Simulation summary

With Boltzmann equation in PET-MAD, on a structure that the potential relaxed and DFT didn't, we obtain for Ga2GeSe (I-42d, No. 122) (temperature: 300, grain: 20) an average κ_L at 300 K (MLIP, BTE) of 8.89 W/(m·K), a maximum directional lattice thermal conductivity κ_lat at T = 300 K (BTE with MLIP force constants) of 8.91 W/(m·K), a lattice thermal conductivity along the least conductive direction at 300 K (BTE, machine-learned potential) of 8.88 W/(m·K), a κ_L,max/κ_L,min at 300 K (MLIP, BTE) of 1.00, a MLIP-BTE average κ_lat at 300 K with no isotope scattering of 9.08 W/(m·K) and an average phonon linewidth-to-frequency ratio at 300 K from the Boltzmann transport equation with a machine-learned interatomic potential of 1.39 %.
Calculations on KNa2NiO2 (I4/mmm, No. 139) (temperature: 300) with Boltzmann equation in PET-OMat, on a structure that the potential relaxed and DFT didn't yield an average κ_L at 300 K (MLIP, BTE) of 2.12 W/(m·K), a maximum directional lattice thermal conductivity κ_lat at T = 300 K (BTE with MLIP force constants) of 2.40 W/(m·K), a lattice thermal conductivity along the least conductive direction at 300 K (BTE, machine-learned potential) of 1.56 W/(m·K), a κ_L,max/κ_L,min at 300 K (MLIP, BTE) of 1.54, a MLIP-BTE average κ_lat at 300 K with no isotope scattering of 2.13 W/(m·K) and an average phonon linewidth-to-frequency ratio at 300 K from the Boltzmann transport equation with a machine-learned interatomic potential of 7.70 %.
Calculations on LiCu2PS4 (I-42m, No. 121) (temperature: 300) with Boltzmann equation in PET-MAD, on a structure that the potential relaxed and DFT didn't yield an average κ_L at 300 K (MLIP, BTE) of 5.11 W/(m·K), a maximum directional lattice thermal conductivity κ_lat at T = 300 K (BTE with MLIP force constants) of 5.28 W/(m·K), a lattice thermal conductivity along the least conductive direction at 300 K (BTE, machine-learned potential) of 5.02 W/(m·K), a κ_L,max/κ_L,min at 300 K (MLIP, BTE) of 1.05, a MLIP-BTE average κ_lat at 300 K with no isotope scattering of 5.15 W/(m·K) and an average phonon linewidth-to-frequency ratio at 300 K from the Boltzmann transport equation with a machine-learned interatomic potential of 3.83 %.
Calculations on AgCdAlTe3 (I-42d, No. 122) (temperature: 300) with Boltzmann equation in PET-MAD, on a structure that the potential relaxed and DFT didn't yield an average κ_L at 300 K (MLIP, BTE) of 1.97 W/(m·K), a MLIP-BTE average κ_lat at 300 K with no isotope scattering of 1.98 W/(m·K), an average phonon linewidth-to-frequency ratio at 300 K from the Boltzmann transport equation with a machine-learned interatomic potential of 2.24 %, a wave-like tunneling fraction of κ_L at 300 K from the Boltzmann transport equation with a machine learning potential of 7.12 %, a four-phonon scattering fraction for heat-carrying phonons at 300 K (BTE, MLIP) of 16.9 % and a mean free path above which phonons carry half of the heat at 300 K (Boltzmann transport, machine-learned potential) of 79.8 nm.
With Boltzmann equation in PET-MAD, on a structure that the potential relaxed and DFT didn't, we obtain for LuRh3O6 (C2/m, No. 12) (temperature: 300) an average κ_L at 300 K (MLIP, BTE) of 19.80 W/(m·K), a maximum directional lattice thermal conductivity κ_lat at T = 300 K (BTE with MLIP force constants) of 29.74 W/(m·K), a lattice thermal conductivity along the least conductive direction at 300 K (BTE, machine-learned potential) of 7.44 W/(m·K), a κ_L,max/κ_L,min at 300 K (MLIP, BTE) of 4.00, a MLIP-BTE average κ_lat at 300 K with no isotope scattering of 19.82 W/(m·K) and an average phonon linewidth-to-frequency ratio at 300 K from the Boltzmann transport equation with a machine-learned interatomic potential of 0.87 %.